First-principles data

At the r2SCAN meta-GGA level, SrIr2Ga2 in I4/mmm shows a density of 10.52 g/cc, an energy above the convex hull of competing phases of 93 meV per atom, a cohesion energy of 4.92 eV atom⁻¹ and a total density of states (TDOS) at EF of 0.37 per eV per atom.
According to r2SCAN+U, Tl3W2Cl9 in R3m has a density of 5.62 g/cc and an energy above the convex hull of competing phases of -12 meV per atom.
According to r2SCAN meta-GGA, LaOsIrSi in Cmcm has a density of 11.92 g/cc, a cohesion energy of 6.73 eV atom⁻¹ and a total density of states (TDOS) at EF of 0.47 per eV per atom.
At the r2SCAN+U level, Cs2CrI3Br in Fmm2 shows a density of 3.62 g/cc and an energy above the convex hull of competing phases of 32 meV per atom.